First-principles data

compound & space group & case & theory & remark & result \\
\hline
NbNi2Al3 & P4/mmm & (110) surface, 6.0 Å film & DFT (r2SCAN) & - & calculated bandgap energy 0.00 eV \\
GaPu & Immm, #71 & - & DFT (r2SCAN) & - & m(Ga) -0.09 μB \\
a-Al$_{0.56}$Lu$_{0.33}$Si$_{0.11}$O$_{1.555}$ & - & - & r2SCAN+rVV10 & a learned potential made the glass & harmonic vibrational heat capacity per unit mass at 500 K 0.539 J g⁻¹ K⁻¹; harmonic vibrational heat capacity per unit mass at 600 K 0.564 J g⁻¹ K⁻¹ \\
RhIrBi6 & C2/m & - & r2SCAN+rVV10 & - & 4d orbital population per Rh atom (occupied states) 8.4; centre of gravity of the occupied Rh 4d states with respect to the Fermi energy -2.46 eV; 5d orbital population per Ir atom (occupied states) 8.2; centre of gravity of the occupied Ir 5d states with respect to the Fermi energy -2.59 eV; 6s orbital population per Bi atom (occupied states) 1.8; centre of gravity of the occupied Bi 6s states with respect to the Fermi energy -10.81 eV \\